Q: What does PBEsol+DMFT give for cubic Rh7Co [No. 225] (remark: not the ground state)?
A: The Sommerfeld constant is 46.424 mJ/(mol K²).

Q: What does r2SCAN+U give for BiNi2InO6 [R3]?
A: The phonon entropy S_ph(50 K) is 11 J/(mol K), the phonon entropy S_ph(100 K) is 44 J/(mol K), the phonon entropy S_ph(200 K) is 125 J/(mol K), the phonon entropy S_ph(298 K) is 196 J/(mol K), the phonon entropy S_ph(600 K) is 349 J/(mol K) and the phonon entropy S_ph(1000 K) is 471 J/(mol K).